r²SCAN run on ScMoC2 [R3m] finished: volume of the conventional unit cell (hexagonal axes, Z = 3) = 136.0 Å³
r²SCAN run on trigonal Cd3S2Se [P3m1] finished: volume of the conventional unit cell = 318.1 Å³, number of atoms in the cell = 12
r2SCAN+U+rVV10 run on triclinic Mn13Ge2I24 [P-1] finished: volume of the conventional unit cell (Z = 1) = 1329 Å³
r2SCAN+rVV10 run on MgAl2Te4 [R-3m] finished: volume of the conventional unit cell (hexagonal axes) = 649.9 Å³, number of formula units Z = 3, volume per atom = 30.95 Å³
PBE+D3 run on ZnTe [F-43m] finished: volume of the conventional unit cell (Z = 4) = 234.3 Å³
LDA run on 3R-InCuO2 finished: volume of the conventional unit cell (hexagonal axes) = 159.5 Å³, number of formula units Z = 3, volume per atom = 13.29 Å³
SevenNet-0 (machine-learned potential) run on NiCoAl2 [P4/mmm] finished: volume of the conventional unit cell = 47.41 Å³, number of atoms in the cell = 4
GGA-PBEsol run on orthorhombic Sn2CoLa [Cmcm] finished: volume of the conventional unit cell = 363.8 Å³, number of atoms in the cell = 16
r²SCAN run on monoclinic Zr3YN5 [Cm] finished: volume of the conventional unit cell (Z = 2) = 267.3 Å³
GGA-PBEsol run on InGa3As2Sb2 [Pm] finished: volume of the conventional unit cell = 215.3 Å³, number of formula units Z = 1
HSE run on BiVO4 [C2/m] finished: volume of the conventional unit cell (Z = 8) = 790.6 Å³, volume per atom = 16.47 Å³
r²SCAN run on rhombohedral Co3IrZr2 [R-3m] finished: volume of the conventional unit cell (hexagonal axes, Z = 3) = 256.2 Å³
r2SCAN+rVV10 run on rhombohedral ZnCd4Se5 [R3m] finished: volume of the conventional unit cell (hexagonal axes) = 816.0 Å³, number of formula units Z = 3
MACE-MPA-0+D3(BJ) (machine-learned potential) run on YIn2GaO6 [R3] finished: volume of the conventional unit cell (hexagonal axes, 30 atoms) = 375.0 Å³
GGA-PBEsol run on BaEuIrZn6 [P3m1] finished: volume of the conventional unit cell = 172.4 Å³, number of atoms in the cell = 9, volume per atom = 19.16 Å³
SevenNet-l3i5 (machine-learned potential) run on hexagonal AgAu2Sb [P-6m2] finished: volume of the conventional unit cell = 80.99 Å³, number of formula units Z = 1, volume per atom = 20.25 Å³
vdW-DF-C09 run on trigonal ordered Zr0.5Ti0.5Br1.5Cl1.5 [P31m] finished: volume of the conventional unit cell (8 atoms) = 202.3 Å³
r²SCAN run on tetragonal BiInAu2Ba [I-4m2] finished: volume of the conventional unit cell = 277.4 Å³, number of formula units Z = 2
r²SCAN run on CaAu8Sn2 [Immm] finished: volume of the conventional unit cell (Z = 2) = 461.1 Å³, volume per atom = 20.96 Å³
r2SCAN-L run on rhombohedral GaLiO2 [R-3m] finished: volume of the conventional unit cell (hexagonal axes) = 130.1 Å³, number of formula units Z = 3, volume per atom = 10.84 Å³
r²SCAN run on orthorhombic Au3Pt2Y [Imm2] finished: volume of the conventional unit cell (12 atoms) = 222.8 Å³, volume per atom = 18.57 Å³
GGA-PBEsol run on trigonal ordered Al0.75Ga0.25As0.5Sb0.5 [P3m1] finished: volume of the conventional unit cell (16 atoms) = 414.9 Å³, volume per atom = 25.93 Å³
r²SCAN run on rock-salt YbSe [Fm-3m] finished: volume of the conventional unit cell (8 atoms) = 197.5 Å³
r²SCAN run on monoclinic ordered CdSnAs0.5P1.5 [C2] finished: volume of the conventional unit cell = 419.0 Å³, number of atoms in the cell = 16, volume per atom = 26.19 Å³